- Cr1 Cu2 N1 Sc1 in P4/mmm: r2SCAN meta-GGA (remark: doubtful: a reported test of magnetic order or of stability may not show what is said of it; another spin order may be lower) M$_{tot}$ 2.78 μB per formula unit